r2SCAN gives ordered In0.8Ga0.2P0.4Sb0.6 (R3m, no. 160) an atomic volume of 30.0 Å^3/atom.